DFT results

Formula & Space group & Theory & Result & measured \\
\hline
BaAg2BS4 & I-42m & DFT (r2SCAN) & free-carrier plasma energy without interband screening 2.27 eV; lowest principal unscreened plasma frequency 2.20 eV; lowest plasmon energy ħω_pl 14.57 eV; opaque-surface solar absorptance α$_{sol}$ 75 %; visible light transmittance of a 10 nm film 91 %; spectral width of the hyperbolic regime 0.00 eV & - \\
lanthanum platinum germanide LaPtGe & P$\bar{6}$m2 & DFT (r2SCAN) & free-carrier plasma energy without interband screening 3.63 eV; lowest principal unscreened plasma frequency 1.39 eV; lowest plasmon energy ħω_pl 12.84 eV; LSPR quality factor −ε′/ε″ (λ = 633 nm) 0.41; opaque-surface solar absorptance α$_{sol}$ 46 %; visible light transmittance of a 10 nm film 49 % & - \\
Pt & I4/mmm & DFT (r2SCAN) & free-carrier plasma energy without interband screening 10.21 eV; lowest principal unscreened plasma frequency 9.97 eV; lowest plasmon energy ħω_pl 22.37 eV; LSPR quality factor −ε′/ε″ (λ = 633 nm) 1.7; opaque-surface solar absorptance α$_{sol}$ 16 %; visible light transmittance of a 10 nm film 20 % & Pt (Fm-3m): plasma energy 6.6 eV (300 K, infrared Drude fit) \\
intermetallic PdCuAl$_3$ & P3m1 & DFT (r2SCAN) & free-carrier plasma energy without interband screening 5.89 eV; lowest principal unscreened plasma frequency 5.19 eV; lowest plasmon energy ħω_pl 16.65 eV; opaque-surface solar absorptance α$_{sol}$ 43 %; visible light transmittance of a 10 nm film 22 %; spectral width of the hyperbolic regime 0.00 eV & - \\
BaCu2 & I41/amd & DFT (r2SCAN) & free-carrier plasma energy without interband screening 3.37 eV; lowest principal unscreened plasma frequency 3.17 eV; lowest plasmon energy ħω_pl 6.99 eV; LSPR quality factor −ε′/ε″ (λ = 633 nm) 0.62; opaque-surface solar absorptance α$_{sol}$ 42 %; visible light transmittance of a 10 nm film 37 % & - \\
intermetallic Zr$_3$Co$_2$PtAl$_3$ & P$\bar{6}$2m & DFT (r2SCAN) & free-carrier plasma energy without interband screening 2.70 eV; lowest principal unscreened plasma frequency 1.80 eV; lowest plasmon energy ħω_pl 16.84 eV; opaque-surface solar absorptance α$_{sol}$ 44 %; visible light transmittance of a 10 nm film 15 %; spectral width of the hyperbolic regime 0.00 eV & - \\
Heusler Pd$_2$MnGe & Fm$\bar{3}$m & DFT (r2SCAN) & free-carrier plasma energy without interband screening 6.42 eV; lowest plasmon energy ħω_pl 13.33 eV; LSPR quality factor −ε′/ε″ (λ = 633 nm) 0.31; opaque-surface solar absorptance α$_{sol}$ 40 %; visible light transmittance of a 10 nm film 48 %; average interband ε₂ between 800 and 2500 nm 17 & - \\
BaRuAsF & P4/nmm & DFT (r2SCAN) & free-carrier plasma energy without interband screening 2.22 eV; lowest principal unscreened plasma frequency 0.14 eV; lowest plasmon energy ħω_pl 11.81 eV; interband transition threshold 0.47 eV; opaque-surface solar absorptance α$_{sol}$ 64 %; visible light transmittance of a 10 nm film 37 % & - \\
BaAg$_2$AsTe$_4$ & I222 & r²SCAN+rVV10 & free-carrier plasma energy without interband screening 2.17 eV; lowest principal unscreened plasma frequency 1.97 eV; lowest plasmon energy ħω_pl 12.85 eV; interband transition threshold 0.45 eV; opaque-surface solar absorptance α$_{sol}$ 65 %; visible light transmittance of a 10 nm film 42 % & - \\
bismuth scandium tantalum oxide BiScTaO$_6$ & P4$_2$nm & DFT (r2SCAN) & free-carrier plasma energy without interband screening 2.03 eV; lowest principal unscreened plasma frequency 1.07 eV; lowest plasmon energy ħω_pl 1.11 eV; width of the transparent region above the plasmon frequency 0.49 eV; opaque-surface solar absorptance α$_{sol}$ 76 %; visible light transmittance of a 10 nm film 69 % & - \\
TaNbSe4 & P-6m2 & r²SCAN+rVV10 & free-carrier plasma energy without interband screening 1.76 eV; lowest principal unscreened plasma frequency 1.19 eV; lowest plasmon energy ħω_pl 0.56 eV; width of the transparent region above the plasmon frequency 0.55 eV; opaque-surface solar absorptance α$_{sol}$ 69 %; visible light transmittance of a 10 nm film 51 % & - \\
FeNiAl2 & P4/mmm & DFT (r2SCAN) & free-carrier plasma energy without interband screening 3.58 eV; lowest principal unscreened plasma frequency 2.63 eV; lowest plasmon energy ħω_pl 19.90 eV; LSPR quality factor −ε′/ε″ (λ = 633 nm) 0.06; opaque-surface solar absorptance α$_{sol}$ 47 %; visible light transmittance of a 10 nm film 31 % & - \\
intermetallic Zr$_2$MnFe & P4/mmm & DFT (r2SCAN) & free-carrier plasma energy without interband screening 5.35 eV; lowest principal unscreened plasma frequency 5.11 eV; lowest plasmon energy ħω_pl 16.72 eV; opaque-surface solar absorptance α$_{sol}$ 43 %; visible light transmittance of a 10 nm film 30 %; spectral width of the hyperbolic regime 0.00 eV & - \\
intermetallic Zr$_6$AuAl & P4/mmm & DFT (r2SCAN) & free-carrier plasma energy without interband screening 3.33 eV; lowest principal unscreened plasma frequency 2.95 eV; lowest plasmon energy ħω_pl 15.85 eV; LSPR quality factor −ε′/ε″ (λ = 633 nm) 0.38; opaque-surface solar absorptance α$_{sol}$ 36 %; visible light transmittance of a 10 nm film 23 % & - \\
nickel copper antimonide NiCuSb$_4$ & P2$_1$/c & DFT (r2SCAN) & free-carrier plasma energy without interband screening 4.47 eV; lowest plasmon energy ħω_pl 16.35 eV; LSPR quality factor −ε′/ε″ (λ = 633 nm) 0.27; opaque-surface solar absorptance α$_{sol}$ 32 %; visible light transmittance of a 10 nm film 12 %; spectral width of the hyperbolic regime 0.00 eV & - \\
monoclinic Nb$_6$C$_5$ & - & DFT (r2SCAN) & free-carrier plasma energy without interband screening 3.74 eV; lowest principal unscreened plasma frequency 3.37 eV; lowest plasmon energy ħω_pl 23.03 eV; LSPR quality factor −ε′/ε″ (λ = 633 nm) 0.10; opaque-surface solar absorptance α$_{sol}$ 40 %; visible light transmittance of a 10 nm film 20 % & - \\
intermetallic YPd$_6$Cu$_5$ & Cmmm & DFT (r2SCAN) & free-carrier plasma energy without interband screening 4.35 eV; lowest principal unscreened plasma frequency 4.23 eV; LSPR quality factor −ε′/ε″ (λ = 633 nm) 0.02; opaque-surface solar absorptance α$_{sol}$ 40 %; visible light transmittance of a 10 nm film 23 %; spectral width of the hyperbolic regime 0.00 eV & - \\
intermetallic NbVCrFe & F$\bar{4}$3m & DFT (r2SCAN) & free-carrier plasma energy without interband screening 4.91 eV; lowest plasmon energy ħω_pl 10.15 eV; opaque-surface solar absorptance α$_{sol}$ 39 %; visible light transmittance of a 10 nm film 18 %; average interband ε₂ between 800 and 2500 nm 44 & - \\
ordered Y$_3$SiSe$_{0.5}$S$_{1.5}$ & C2/m & DFT (r2SCAN) & free-carrier plasma energy without interband screening 3.89 eV; lowest principal unscreened plasma frequency 3.56 eV; lowest plasmon energy ħω_pl 16.70 eV; opaque-surface solar absorptance α$_{sol}$ 60 %; visible light transmittance of a 10 nm film 49 %; spectral width of the hyperbolic regime 0.00 eV & - \\
intermetallic TiFeRh$_4$Zn$_2$ & P4/mmm & DFT (r2SCAN) & free-carrier plasma energy without interband screening 3.22 eV; lowest principal unscreened plasma frequency 2.88 eV; lowest plasmon energy ħω_pl 13.55 eV; opaque-surface solar absorptance α$_{sol}$ 42 %; visible light transmittance of a 10 nm film 14 %; spectral width of the hyperbolic regime 0.00 eV & - \\
intermetallic Zr$_6$CuBi$_2$ & P$\bar{6}$2m & DFT (r2SCAN) & free-carrier plasma energy without interband screening 2.76 eV; lowest principal unscreened plasma frequency 1.69 eV; lowest plasmon energy ħω_pl 16.49 eV; opaque-surface solar absorptance α$_{sol}$ 48 %; visible light transmittance of a 10 nm film 24 %; spectral width of the hyperbolic regime 0.00 eV & - \\
intermetallic NiPtZn$_6$ & Fmmm & DFT (r2SCAN) & free-carrier plasma energy without interband screening 7.30 eV; lowest principal unscreened plasma frequency 6.54 eV; lowest plasmon energy ħω_pl 14.09 eV; LSPR quality factor −ε′/ε″ (λ = 633 nm) 0.66; opaque-surface solar absorptance α$_{sol}$ 27 %; visible light transmittance of a 10 nm film 25 % & - \\
Zr$_3$PdPt$_2$Zn$_2$Al & Amm2 & DFT (r2SCAN) & free-carrier plasma energy without interband screening 3.59 eV; lowest principal unscreened plasma frequency 2.02 eV; lowest plasmon energy ħω_pl 14.38 eV; opaque-surface solar absorptance α$_{sol}$ 43 %; visible light transmittance of a 10 nm film 18 %; spectral width of the hyperbolic regime 0.00 eV & - \\
Ca2Co2RhIr2B4 & Fmmm & DFT (r2SCAN) & free-carrier plasma energy without interband screening 3.12 eV; lowest principal unscreened plasma frequency 2.87 eV; lowest plasmon energy ħω_pl 15.13 eV; opaque-surface solar absorptance α$_{sol}$ 50 %; visible light transmittance of a 10 nm film 33 %; spectral width of the hyperbolic regime 0.00 eV & - \\